Simulation summary

r²SCAN+rVV10 gives rhombohedral K4Nd3TbSe8 (R-3m) a formation energy of -2.0 eV/atom.
DFT-HSE06 predicts that LaGa2Al4 (Cmmm) (remark: doubtful: it includes the strain energy of another functional's geometry) has a formation energy of -0.3 eV/atom.
DFT-r2SCAN gives rhombohedral Sc4ZnGa3 (R-3m) a formation energy of -0.6 eV/atom.
DFT-r2SCAN gives TaN (P-62m) a formation energy of -1.4 eV/atom. When TaN (phase not stated) is measured, the formation enthalpy is -252 kJ/mol (298 K).
MACE-MPA-0 (machine-learned potential) predicts that tetragonal Cu5Ir (P4/mmm) has a formation energy of 0.1 eV/atom.
DFT-r2SCAN predicts that tetragonal Zr5Pd4Zn (P4/mmm) has a formation energy of -0.5 eV/atom.
r²SCAN+rVV10 predicts that monoclinic CuNb3O8 (P2_1/c) has a formation energy of -2.6 eV/atom.
DFT-r2SCAN gives cubic Cu6FeSnS8 (F-43m) a formation energy of -0.4 eV/atom.